Calculated properties

Formula	Space group	Case	Method	Remark	Result
ZnBePo2	I-42d, no. 122	H_i	r²SCAN, against HSE06's band edges	-	donor CTL below the CB minimum 0.83 eV; defect acceptor level above the valence band edge 0.56 eV; depth of the defect's deepest level from the nearer band edge 0.56 eV; formation energy of interstitial H⁺ with the Fermi level at the valence band maximum 1.44 eV
bismuth oxysulfide	Pnnm, no. 58	Ga_i	a hydrogen-like model (on r²SCAN's band mass)	a hydrogen-like estimate	donor CTL below the CB minimum 0.00 eV; depth of the defect's deepest level from the nearer band edge 0.01 eV
boron carbide	Cm, no. 8	S_i	r²SCAN, against HSE06's band edges	-	donor CTL below the CB minimum 3.37 eV; defect acceptor level above the valence band edge 3.40 eV; depth of the defect's deepest level from the nearer band edge 0.43 eV
calcium ferrite-type strontium scandate	-	Na_i	r²SCAN, against HSE06's band edges	-	donor CTL below the CB minimum 0.26 eV; depth of the defect's deepest level from the nearer band edge 0.26 eV
ordered InSb0.5P0.5	I-42d, no. 122	Sn_In	a hydrogen-like model (on r²SCAN+rVV10's band mass)	a hydrogen-like estimate	donor CTL below the CB minimum 0.00 eV; depth of the defect's deepest level from the nearer band edge 0.00 eV
CdAg2GeTe3Se	Cm, no. 8	Li_i	a hydrogen-like model (on r²SCAN+rVV10's band mass)	a hydrogen-like estimate	donor CTL below the CB minimum 0.01 eV; depth of the defect's deepest level from the nearer band edge 0.01 eV
zirconium molybdate	C2/m, no. 12	Mo_Zr	r²SCAN+rVV10, against HSE06's band edges	-	donor CTL below the CB minimum 1.38 eV; defect acceptor level above the valence band edge 3.31 eV; depth of the defect's deepest level from the nearer band edge 1.74 eV
C5H4O2N4	P-1, no. 2	Rh_N	r²SCAN+rVV10, against HSE06's band edges	-	donor CTL below the CB minimum 2.57 eV; defect acceptor level above the valence band edge 2.52 eV; depth of the defect's deepest level from the nearer band edge 0.64 eV
β-silicon nitride	P63/m, no. 176	Si_N	r²SCAN, against HSE06's band edges	-	donor CTL below the CB minimum 2.14 eV; defect acceptor level above the valence band edge 4.28 eV; depth of the defect's deepest level from the nearer band edge 2.14 eV; photon energy ħω_max at the maximum of the defect emission band 3.55 eV; defect capture barrier Eb (classical) 4.29 eV